Computed values

1. KTl₂TaCl₈ (No. 2): r2SCAN+rVV10 field gradient Vzz (Ta) -12.0 ×10²¹ V/m², field gradient's asymmetry (Ta) 0.24, quadrupole coupling size (Ta) 921 MHz, highest NQR line (Ta) 196 MHz
2. CsInNpSe₃ (No. 11): r2SCAN+rVV10 field gradient Vzz (Cs) 6.69 ×10²¹ V/m², field gradient's asymmetry (Cs) 0.90, quadrupole coupling size (Cs) 0.554 MHz, highest NQR line (Cs) 0.108 MHz, field gradient Vzz (In) -7.13 ×10²¹ V/m², field gradient's asymmetry (In) 0.38
3. Ba2AuSn (P21/m): r2SCAN field gradient Vzz (Sn) -13.2 ×10²¹ V/m², field gradient's asymmetry (Sn) 0.13
4. Rb₂Al₂Sb₂O₇ (No. 164): r2SCAN field gradient Vzz (Rb) 2.18 ×10²¹ V/m², field gradient's asymmetry (Rb) 0.00, quadrupole coupling size (Rb) 7.05 MHz, highest NQR line (Rb) 3.52 MHz, field gradient Vzz (Al) -0.74 ×10²¹ V/m², field gradient's asymmetry (Al) 0.00
5. Zr₃NiIr₂Al₃ (No. 189): r2SCAN field gradient Vzz (Zr) 6.51 ×10²¹ V/m², field gradient's asymmetry (Zr) 0.33, quadrupole coupling size (Zr) 27.7 MHz, highest NQR line (Zr) 8.14 MHz, field gradient Vzz (Ni) 2.75 ×10²¹ V/m², field gradient's asymmetry (Ni) 0.00
6. Mg₄RhPt₂Au (No. 166): r2SCAN field gradient Vzz (Rh) -1.06 ×10²¹ V/m², field gradient's asymmetry (Rh) 0.00
7. BaPt₃As (No. 63): r2SCAN field gradient Vzz (Ba) 1.39 ×10²¹ V/m², field gradient's asymmetry (Ba) 0.83, quadrupole coupling size (Ba) 7.93 MHz, highest NQR line (Ba) 4.39 MHz, field gradient Vzz (As) -6.46 ×10²¹ V/m², field gradient's asymmetry (As) 0.81
8. MgCrP2O7 (P-1): r2SCAN+U field gradient Vzz (Mg) 1.06 ×10²¹ V/m², field gradient's asymmetry (Mg) 0.24, quadrupole coupling size (Mg) 5.08 MHz, highest NQR line (Mg) 1.51 MHz, field gradient Vzz (Cr) -2.25 ×10²¹ V/m², field gradient's asymmetry (Cr) 0.65
9. CuAs₇PS₇Cl (No. 14): r2SCAN+rVV10 field gradient Vzz (Cu) -0.64 ×10²¹ V/m², field gradient's asymmetry (Cu) 0.57, quadrupole coupling size (Cu) 3.38 MHz, highest NQR line (Cu) 1.78 MHz, field gradient Vzz (P) -10.8 ×10²¹ V/m², field gradient's asymmetry (P) 0.02
10. Li2MnSiS4 (I-4): r2SCAN field gradient Vzz (Mn) -0.67 ×10²¹ V/m², field gradient's asymmetry (Mn) 0.00, quadrupole coupling size (Mn) 5.37 MHz, highest NQR line (Mn) 1.61 MHz, field gradient Vzz (Si) 0.17 ×10²¹ V/m², field gradient's asymmetry (Si) 0.00
11. LaMoB₄ (No. 55): r2SCAN field gradient Vzz (La) -4.99 ×10²¹ V/m², field gradient's asymmetry (La) 0.31, quadrupole coupling size (La) 24.9 MHz, highest NQR line (La) 5.28 MHz, field gradient Vzz (Mo) -0.77 ×10²¹ V/m², field gradient's asymmetry (Mo) 0.43
12. Y₂InS (No. 160): r2SCAN+rVV10 field gradient Vzz (In) -27.8 ×10²¹ V/m², field gradient's asymmetry (In) 0.00, quadrupole coupling size (In) 519 MHz, highest NQR line (In) 86.5 MHz, field gradient Vzz (S) 0.02 ×10²¹ V/m²
13. Hf₂CoGe (No. 38): r2SCAN field gradient Vzz (Co) -2.81 ×10²¹ V/m², field gradient's asymmetry (Co) 1, quadrupole coupling size (Co) 28.5 MHz, highest NQR line (Co) 5.46 MHz, field gradient Vzz (Ge) -0.42 ×10²¹ V/m², field gradient's asymmetry (Ge) 0.22
14. LaCo₉Si₄ (No. 140): r2SCAN field gradient Vzz (La) 2.71 ×10²¹ V/m², field gradient's asymmetry (La) 0.00, quadrupole coupling size (La) 13.5 MHz, highest NQR line (La) 2.89 MHz, field gradient Vzz (Si) -1.79 ×10²¹ V/m², field gradient's asymmetry (Si) 0.35
15. Sr₃Pd₂Bi₄ (No. 12): r2SCAN+rVV10 field gradient Vzz (Pd) -7.53 ×10²¹ V/m², field gradient's asymmetry (Pd) 0.53, quadrupole coupling size (Pd) 120 MHz, highest NQR line (Pd) 34.3 MHz
16. SrAg2TiS4 (I222): r2SCAN field gradient Vzz (Ag) -12.6 ×10²¹ V/m², field gradient's asymmetry (Ag) 0.73, field gradient Vzz (Sr) -3.09 ×10²¹ V/m², field gradient's asymmetry (Sr) 0.32, quadrupole coupling size (Sr) 22.8 MHz, highest NQR line (Sr) 3.77 MHz
17. ZrAu₄ (No. 62): r2SCAN field gradient Vzz (Zr) -1.57 ×10²¹ V/m², field gradient's asymmetry (Zr) 0.56, quadrupole coupling size (Zr) 6.70 MHz, highest NQR line (Zr) 1.91 MHz
18. AgCuIn₂Te₄ (No. 121): r2SCAN+rVV10 field gradient Vzz (Ag) 0.52 ×10²¹ V/m², field gradient's asymmetry (Ag) 0.00, field gradient Vzz (Cu) -1.08 ×10²¹ V/m², field gradient's asymmetry (Cu) 0.00, quadrupole coupling size (Cu) 5.77 MHz, highest NQR line (Cu) 2.88 MHz
19. P₄O₆Se (No. 14): r2SCAN+rVV10 field gradient Vzz (Se) 47.1 ×10²¹ V/m², field gradient's asymmetry (Se) 0.05
20. C₁₆H₄AgCl₄N₈ (No. 88): r2SCAN+rVV10 field gradient Vzz (Cl) 36.8 ×10²¹ V/m², field gradient's asymmetry (Cl) 0.22, quadrupole coupling size (Cl) 72.7 MHz, highest NQR line (Cl) 36.6 MHz
21. NaSc₄F₁₂ (No. 139): r2SCAN field gradient Vzz (Na) -0.28 ×10²¹ V/m², field gradient's asymmetry (Na) 0.00, quadrupole coupling size (Na) 0.712 MHz, highest NQR line (Na) 0.356 MHz, field gradient Vzz (Sc) -1.38 ×10²¹ V/m², field gradient's asymmetry (Sc) 0.09
22. CaBi₂O₅ (No. 14): r2SCAN field gradient Vzz (Ca) 2.60 ×10²¹ V/m², field gradient's asymmetry (Ca) 0.82, quadrupole coupling size (Ca) 2.56 MHz, highest NQR line (Ca) 0.509 MHz
23. PbGaNbO5 (C2/c): r2SCAN field gradient Vzz (Nb) 5.61 ×10²¹ V/m², field gradient's asymmetry (Nb) 0.41, quadrupole coupling size (Nb) 43.4 MHz, highest NQR line (Nb) 7.14 MHz
24. Zr₄Zn₂In (No. 9): r2SCAN field gradient Vzz (In) 10.9 ×10²¹ V/m², field gradient's asymmetry (In) 0.82, quadrupole coupling size (In) 204 MHz, highest NQR line (In) 32.1 MHz